With r2SCAN, we obtain for hexagonal Al2InAu3Pd3 in P-62m, hexagonal a Pd 4d PDOS at EF (states/eV/Pd atom) of 0.16, an Au 5d PDOS at EF (states/eV/Au atom) of 0.050, an In 5s PDOS at EF (states/eV/In atom) of 0.063, an In 5p PDOS at EF (states/eV/In atom) of 0.21 and an Al 3p PDOS at EF (states/eV/Al atom) of 0.29.
With r2SCAN, we obtain for LaScMgIn in F-43m a La 5d PDOS at EF (states/eV/La atom) of 0.98, a La 4f PDOS at EF (states/eV/La atom) of 0.11, a Sc 3d PDOS at EF (states/eV/Sc atom) of 1.47, an In 5s PDOS at EF (states/eV/In atom) of 0.019 and an In 5p PDOS at EF (states/eV/In atom) of 0.098.
With r2SCAN, we obtain for In6Sn in R-3 an In 5s PDOS at EF (states/eV/In atom) of 0.11, an In 5p PDOS at EF (states/eV/In atom) of 0.30, a Sn 5s PDOS at EF (states/eV/Sn atom) of 0.073 and a Sn 5p PDOS at EF (states/eV/Sn atom) of 0.42.
With r2SCAN+rVV10, we obtain for rhombohedral ScLa6Te8 in R-3, rhombohedral a La 5d PDOS at EF (states/eV/La atom) of 0.61, a La 4f PDOS at EF (states/eV/La atom) of 0.11, a Sc 3d PDOS at EF (states/eV/Sc atom) of 0.96, a Te 5s PDOS at EF (states/eV/Te atom) of 0.005 and a Te 5p PDOS at EF (states/eV/Te atom) of 0.042.
Calculations on orthorhombic Ni2Nb3Ta in Fmm2, orthorhombic with r2SCAN yield a Ta 5d PDOS at EF (states/eV/Ta atom) of 1.03, a Nb 4d PDOS at EF (states/eV/Nb atom) of 1.16 and a Ni 3d PDOS at EF (states/eV/Ni atom) of 0.55.
With r2SCAN, we obtain for monoclinic GaAu2La8 in C2/m, monoclinic a La 5d PDOS at EF (states/eV/La atom) of 0.83, a La 4f PDOS at EF (states/eV/La atom) of 0.11, an Au 5d PDOS at EF (states/eV/Au atom) of 0.061, a Ga 4s PDOS at EF (states/eV/Ga atom) of 0.035 and a Ga 4p PDOS at EF (states/eV/Ga atom) of 0.41.
With r2SCAN, we obtain for tetragonal Au4SrGe3 in P4/mmm, tetragonal a Sr 4d PDOS at EF (states/eV/Sr atom) of 0.31, an Au 5d PDOS at EF (states/eV/Au atom) of 0.12, a Ge 4s PDOS at EF (states/eV/Ge atom) of 0.074 and a Ge 4p PDOS at EF (states/eV/Ge atom) of 0.43.
Calculations on hexagonal AlNiTi in P-62m, hexagonal with r2SCAN yield a Ti 3d PDOS at EF (states/eV/Ti atom) of 0.92, a Ni 3d PDOS at EF (states/eV/Ni atom) of 0.42 and an Al 3p PDOS at EF (states/eV/Al atom) of 0.12.